First-principles data

Rb4NaNi3F12 (space group Im-3m) by r2SCAN+U → volume of the conventional unit cell (40 atoms) 557.2 Å³
InMg₃ (space group I4/mmm) by DFT-r2SCAN → volume of the conventional unit cell 179.0 Å³, number of atoms in the cell 8
Ca₃SrGe₂ (space group Pmc2₁) by DFT-r2SCAN → volume of the conventional unit cell (12 atoms) 350.5 Å³
Ni₆Zr₃Si₂ (space group Im3̄m) by DFT-r2SCAN → volume of the conventional unit cell 600.2 Å³, number of atoms in the cell 44
NbMo₂N₃ (space group P6̄) by DFT-r2SCAN → volume of the conventional unit cell 66.28 Å³, number of atoms in the cell 6, volume per atom 11.05 Å³
Mg2NbPd3 (space group P4/mmm) by DFT-r2SCAN → volume of the conventional unit cell 94.45 Å³, number of atoms in the cell 6, volume per atom 15.74 Å³
HfInS₂ (space group R3m) by DFT-r2SCAN → volume of the conventional unit cell (hexagonal axes, Z = 3) 284.2 Å³
ZnY₂BaO₅ (space group Pnma) by RPBE → volume of the conventional unit cell 524.5 Å³, number of formula units Z 4
Na4Zr2Ge3O12 (space group R-3c) by DFT-r2SCAN → volume of the conventional unit cell (hexagonal axes, 126 atoms) 1744 Å³, volume per atom 13.84 Å³
AgRb₃Cs₂Sb₂ (space group R3m) by r2SCAN+rVV10 → volume of the conventional unit cell (hexagonal axes, 24 atoms) 1002 Å³
Sn₂Bi₂Au₃Pt (space group P3m1) by DFT-PBE → volume of the conventional unit cell 196.5 Å³, number of atoms in the cell 8, volume per atom 24.56 Å³
CsCrSe2 (space group R-3m) by OFR2 → volume of the conventional unit cell (hexagonal axes, 12 atoms) 305.0 Å³